First-principles data

Formula  Space group  System  Method  Remark  Near-Fermi-level density of states (DOS, window half-width ≈ 0.4 eV) [states/eV per atom]
Y2Ni4Ga3Si  P-4m2  neutral Ga-on-Ni antisite (site 1 of 3), 30-atom cell  r2SCAN  -  0.541
BCu₂Pd₆  No. 225  Ni_Pd, 1-in-24 replacement  r2SCAN  doubtful  0.587
Ag₈BiCa₂Sb  No. 115  shear strain of +6.75% between the [100] and [001] directions  r2SCAN+SOC  -  0.329
Al₃Bi₂In₄P₅  No. 160  cell parameters taken from In₄Ga₃P₅Bi₂  AM05  -  0.337